Computed values

At the DFT-r2SCAN level, Ba2 Sn5 Zn3 (No. 72) shows a nearest neighbours (Zn–Sn) of 2.68 Å and a nearest neighbours (Ba–Sn) of 3.59 Å.
According to DFT-r2SCAN, H1 Np1 P1 Pt1 (No. 156) has a nearest neighbours (Pt–H) of 1.83 Å, a nearest neighbours (Np–H) of 2.44 Å and a nearest neighbours (Pt–P) of 2.45 Å.
At the DFT-r2SCAN level, Ca3 Co2 Ga7 (No. 65) shows a nearest neighbours (Co–Ga) of 2.28 Å and a nearest neighbours (Ca–Ga) of 3.05 Å.
According to DFT-r2SCAN, Ag1 Cu2 S4 Si1 (No. 121) has a nearest neighbours (Si–S) of 2.14 Å, a nearest neighbours (Cu–S) of 2.29 Å and a nearest neighbours (Ag–S) of 2.52 Å.
At the DFT-r2SCAN level, As1 Ba2 In1 Pd6 (No. 166) shows a nearest neighbours (Pd–As) of 2.43 Å, a nearest neighbours (Pd–In) of 2.65 Å and a nearest neighbours (Ba–Pd) of 3.31 Å.
According to DFT-r2SCAN, Co2 Ga7 Mg3 (No. 15) has a nearest neighbours (Co–Ga) of 2.36 Å and a nearest neighbours (Mg–Co) of 2.62 Å.
According to r²SCAN+rVV10, Ag2 Hf1 Te3 (No. 11) has a nearest neighbours (Hf–Te) of 2.72 Å and a nearest neighbours (Ag–Te) of 2.78 Å.
At the DFT-r2SCAN level, Co1 P2 Zr6 (No. 189) shows a nearest neighbours (Zr–Co) of 2.56 Å and a nearest neighbours (Zr–P) of 2.81 Å.
At the DFT-r2SCAN level, Pt2 S7 Y2 (No. 227) shows a nearest neighbours (Pt–S) of 2.39 Å and a nearest neighbours (Y–S) of 2.64 Å.
At the DFT-r2SCAN level, Bi2 O9 Ra3 Sr1 (No. 164) shows a nearest neighbours (Bi–O) of 2.04 Å, a nearest neighbours (Sr–O) of 2.37 Å and a nearest neighbours (Ra–O) of 3.05 Å.
According to r²SCAN+rVV10, TaTe2 (Fmm2) has a nearest neighbours (Ta–Te) of 2.79 Å.
At the DFT-r2SCAN level, Au1 Ca1 Ga5 (No. 123) shows a nearest neighbours (Au–Ga) of 2.65 Å, a nearest neighbours (Ga–Ga) of 2.89 Å and a nearest neighbours (Ca–Ga) of 2.98 Å.